formula; symmetry; functional; heat capacity at 50 K and constant volume [J/(mol K)]; heat capacity at 100 K and constant volume [J/(mol K)]; heat capacity at 200 K and constant volume [J/(mol K)]; heat capacity at 298 K and constant volume [J/(mol K)]; heat capacity at 600 K and constant volume [J/(mol K)]; heat capacity at 1000 K and constant volume [J/(mol K)]; lab value
SmF3; Pnma, orthorhombic; r²SCAN; 14.0; 41.2; 74.0; 86.4; 96.0; 98.4; SmF3 (phase not stated): heat capacity = 96.2 J/(mol K) (298 K)
RbMgP; P4/nmm, tetragonal; r2SCAN+rVV10; 22.2; 44.4; 63.6; 69.3; 73.5; 74.4; -